Computed values

According to r²SCAN+D3(BJ)-ATM, monoclinic C28H16N2 (space group C2/c, No. 15) (strained +1.2% in shear between [010] and [001]) (remark: doubtful) has a reciprocal of the direction-averaged inverse hole effective mass of 5.115 mₑ.
At the r²SCAN level, Li2Mg2AsP (space group P-4m2) (1 + 1 superlattice) shows a reciprocal of the direction-averaged inverse hole effective mass of 0.373 mₑ.
At the GGA-PBEsol level, CsClF (space group I4/mmm) (remark: doubtful) shows a reciprocal of the direction-averaged inverse hole effective mass of 4.346 mₑ.
According to r²SCAN, tetragonal Lu2Ca2O5 (space group P4/mmm, No. 123) (remark: doubtful) has a reciprocal of the direction-averaged inverse hole effective mass of 1.847 mₑ.
At the GGA-PBEsol level, monoclinic ordered Na2Si0.5Ge0.5O3 (space group Cm, No. 8) (superlattice, 1/1 stacking) shows a reciprocal of the direction-averaged inverse hole effective mass of 3.692 mₑ.
According to SCAN+rVV10, orthorhombic YSeI (space group Pmmn, No. 59) (remark: doubtful) has a reciprocal of the direction-averaged inverse hole effective mass of 0.857 mₑ.
At the GGA-PBEsol level, CaGe3Te4 (space group Pm) (remark: doubtful) shows a reciprocal of the direction-averaged inverse hole effective mass of 0.092 mₑ.
According to MS1, RaSnCl6 (space group R-3) has a reciprocal of the direction-averaged inverse hole effective mass of 3.030 mₑ.
At the GGA-PBEsol level, monoclinic CuAuK4AsP (space group Cm, No. 8) (P = 1 GPa) (remark: doubtful) shows a reciprocal of the direction-averaged inverse hole effective mass of 1.867 mₑ.
According to rVV10, rhombohedral Ba2GeI6 (space group R-3m, No. 166) has a reciprocal of the direction-averaged inverse hole effective mass of 1.388 mₑ, a modulus of rigidity (Hill average) of 6.32 GPa, a VRH Young's modulus of 16.56 GPa, a single-crystal elastic constant C11 of 24.66 GPa and a single-crystal elastic constant C12 of 8.99 GPa.
At the r²SCAN level, orthorhombic VTaSc2O8 (space group Amm2, No. 38) (remark: doubtful) shows a reciprocal of the direction-averaged inverse hole effective mass of 2.148 mₑ.
According to r²SCAN+D3(BJ), rhombohedral Sc2Te3 (space group R-3, No. 148) has a reciprocal of the direction-averaged inverse hole effective mass of 0.203 mₑ.
According to r²SCAN, rhombohedral ordered Cd0.5Zn0.5S0.5Se0.5 (space group R3m, No. 160) has a reciprocal of the direction-averaged inverse hole effective mass of 0.373 mₑ.
At the r²SCAN level, monoclinic YAsS2 (space group Cm, No. 8) shows a reciprocal of the direction-averaged inverse hole effective mass of 1.080 mₑ, a modulus of rigidity (Hill average) of 15.09 GPa, a VRH Young's modulus of 38.27 GPa, a polycrystalline Poisson's ratio ν (Hill average) of 0.268 and a polycrystalline P-wave velocity of 3.723 km/s.
According to DFT-LDA, triclinic SnAlAgTe3S (space group P1, No. 1) (remark: doubtful) has a reciprocal of the direction-averaged inverse hole effective mass of 0.277 mₑ.
According to HSE, FrKTiCl6 (space group F-43m) (remark: doubtful) has a reciprocal of the direction-averaged inverse hole effective mass of 2.187 mₑ.
At the DFT-LDA level, trigonal GaBiTeO6 (space group P312, No. 149) shows a reciprocal of the direction-averaged inverse hole effective mass of 0.609 mₑ.
At the BEEF-vdW level, Cd3Sc3Sb3SeS2 (space group Cm) (remark: doubtful) shows a reciprocal of the direction-averaged inverse hole effective mass of 1.368 mₑ.
At the DFT-LDA level, rhombohedral Zn5Cd2S7 (space group R3m, No. 160) shows a reciprocal of the direction-averaged inverse hole effective mass of 0.523 mₑ.
At the GAM level, Al5P2AsSb2 (space group I-4m2) (remark: doubtful) shows a reciprocal of the direction-averaged inverse hole effective mass of 0.274 mₑ.
According to mTASK, MoSe2 (space group P-6m2) (at 1.5 GPa) has a reciprocal of the direction-averaged inverse hole effective mass of 1.171 mₑ and a median energy of optical transitions of 4.442 eV. In the lab, MoSe2 (phase not stated) shows a hole mass of 0.75 m_e (monolayer, spin-resolved, heavier of two spin-split valence bands).
According to BEEF-vdW, rhombohedral HfIn3Sc3Se8 (space group R-3m, No. 166) has a reciprocal of the direction-averaged inverse hole effective mass of 0.249 mₑ, a modulus of rigidity (Hill average) of 21.88 GPa, a VRH Young's modulus of 54.07 GPa, a single-crystal elastic constant C11 of 73.74 GPa and a single-crystal elastic constant C12 of 18.17 GPa.
At the DFT-LDA level, orthorhombic Cu2MgSiS2Se2 (space group Fmm2, No. 42) shows a reciprocal of the direction-averaged inverse hole effective mass of 0.423 mₑ.
At the GAM level, tetragonal PbMgP2 (space group I-42d, No. 122) (+2.4% axial strain in the [001] direction) shows a reciprocal of the direction-averaged inverse hole effective mass of 0.211 mₑ, a median energy of optical transitions of 2.753 eV, a total energy per atom referenced to zero strain of 2.262 meV per atom and a uniaxial tensile stress (negative in compression) of 1.177 GPa.